When Mg3MoN4 [C2/m] is calculated with DFT (r2SCAN), the highest phonon frequency is 916 cm-1, the highest longitudinal phonon frequency at gamma is 916 cm-1, the mean phonon frequency is 419 cm-1, the Debye temperature of the mean phonon frequency is 804 K, the widest phonon gap is 61 cm-1 and the zero point energy is 78.0 meV/atom.